Simulation summary

DFT-r2SCAN gives Pt₄Zn₃In (space group I4/mmm, #139) an elastic constant (C11) of 263 GPa, an elastic constant (C12) of 159 GPa, an elastic constant (C13) of 153 GPa, an elastic constant (C33) of 253 GPa, an elastic constant (C44) of 70.1 GPa and an elastic constant (C66) of 105 GPa.